Calculated properties

| Formula | Space group | Case | Method | Seebeck coefficient S at T = 900 K and doping concentration 1e+18 cm⁻³ [μV K⁻¹] | Seebeck coefficient S at T = 900 K and doping concentration 1e+19 cm⁻³ [μV K⁻¹] | Seebeck coefficient S at T = 900 K and doping concentration 1e+20 cm⁻³ [μV K⁻¹] |
|---|---|---|---|---|---|---|
| potassium tin antimonide (KSnSb) | P6$_{3}$mc | p-type transport | HSE06 with spin–orbit coupling | 71 | 310 | 156 |